Simulation summary

## Ba2Au3In5 (Ibam, orthorhombic)
r2SCAN meta-GGA results
mean atoms-in-molecules (AIM) charge on Ba: 1.31 e
mean atoms-in-molecules (AIM) charge on Au: -1.08 e
mean atoms-in-molecules (AIM) charge on In: 0.13 e

## Ca2Au3Al4Sn (P-4m2, tetragonal)
r2SCAN meta-GGA results
mean atoms-in-molecules (AIM) charge on Ca: 1.42 e
mean atoms-in-molecules (AIM) charge on Au: -2.61 e
mean atoms-in-molecules (AIM) charge on Al: 1.49 e
mean atoms-in-molecules (AIM) charge on Sn: -0.97 e

## MgNi6Al8 (R-3)
r2SCAN meta-GGA results
mean atoms-in-molecules (AIM) charge on Mg: 1.57 e
mean atoms-in-molecules (AIM) charge on Ni: -2.51 e
mean atoms-in-molecules (AIM) charge on Al: 1.68 e

## Ta2Be17 (R-3m, rhombohedral)
r2SCAN meta-GGA results
mean atoms-in-molecules (AIM) charge on Ta: 0.61 e